Calculated properties

r²SCAN run on V2Ni6Rh (C2/m) finished: ρλ along the worst axis = 16.0 ×10⁻¹⁶ Ω m²
r2SCAN+rVV10 run on orthorhombic Ba2SiS4 (Pnma, orthorhombic) finished: pressure derivative of the average refractive index (dn/dP) = 21.73 10⁻³ per GPa, max. stress optical coefficient (SOC) = 24.36 per TPa, highest AO figure of merit for longitudinal acoustic waves = 41.16 10⁻¹⁵ s³/kg, highest value of the Brillouin figure n⁷p²/(ρv) = 663 10⁻⁹ m² s/kg
r2SCAN with HSE06 band edges run on stillwellite-type BaBPO5, H_i finished: (+1/-1) CTL above the VBM = 4.03 eV, (+1/-1) CTL below the CBM = 3.50 eV
r²SCAN run on hexagonal Ti4GePN2 (P-6m2, hexagonal) finished: principal component of the electric field gradient at the nitrogen site = 0.00 ×10²¹ V/m²